## AlO$_{4}$P (No. 13)
r²SCAN results
volume of the conventional unit cell: 94.89 Å³
number of atoms in the cell: 12

## YAu5 (P-62m)
OFR2 results
conventional cell volume (Z = 1): 111.7 Å³
volume per atom: 18.61 Å³

## AgAs$_{2}$BaRh (No. 119)
GGA-PBE results
unit cell volume: 229.5 Å³
number of formula units Z: 2

## CaSc$_{2}$Sn$_{2}$ (No. 99)
GGA-PBEsol results
conventional cell volume (5 atoms): 170.1 Å³
volume per atom: 34.02 Å³